Simulation summary

compound	space group	functional	average volume of germanium atoms by Bader partitioning [Å3]	average volume of phosphorus atoms by Bader partitioning [Å3]
tetragonal GeP	I4mm	DFT (r2SCAN)	15.6	20.1